trigonal PdGeIrO6 (P-31c, #163); HSE06; largest unsigned sphere-projected magnetic moment among iridium sites 0.55 μ_B; largest unsigned sphere-projected magnetic moment among palladium sites 0.18 μ_B
a-Zn0.52In0.26Sn0.15Si0.07O1.35; r2SCAN+rVV10 (remark: a learned potential made the glass); density 5.975 g cm⁻³; Young's modulus 99.874 GPa; average number of nearest neighbors per cation 4.875; average nearest-neighbor bond length 2.033 Å; formation energy -1.790 eV per atom
shannonite (Pb2O4C), C–O exchange defect, charge: 0; r2SCAN (remark: ends as another defect, in which an exchanged atom lies far from the site that it was given); defect formation energy E_form of a closely spaced antisite pair 2.10 eV
K2U3O8(IO3)4 (P-1); HSE06; computed bandgap 4.05 eV
VxTi1−xN (x = 0.75) (Fm-3m, #225), chemically disordered alloy; r2SCAN; E_form -1.42 eV per atom
orthorhombic barium lanthanum telluride (BaLa2Te3) (Immm, #71); r2SCAN+rVV10; barium electric field gradient (Vzz) -3.97 ×10²¹ V/m²; quadrupole asymmetry parameter for barium 0.43; abs(CQ) for Ba 22.6 MHz; Ba NQR frequency ν_NQR (highest line) 11.7 MHz; lanthanum electric field gradient (Vzz) 3.28 ×10²¹ V/m²; quadrupole asymmetry parameter for lanthanum 0.03
scheelite-type CrSrO4, Tm_Sr, at the chemical potential limit most favorable to the defect; r2SCAN with HSE06 band edges (remark: further charges may be stable); energy of defect formation with the Fermi level at the gap centre -0.11 eV
monoclinic Y2SrSi2S8 (Cc, #9), hole transport; HSE06 + SOC (remark: The holes are so heavy that they may hop rather than move in bands, which the calculation assumes); S at carrier concentration 1e+18 cm⁻³ and T = 900 K 782 μV K⁻¹; S at carrier concentration 1e+19 cm⁻³ and T = 900 K 584 μV K⁻¹; S at carrier concentration 1e+20 cm⁻³ and T = 900 K 386 μV K⁻¹; S at carrier concentration 1e+21 cm⁻³ and T = 900 K 191 μV K⁻¹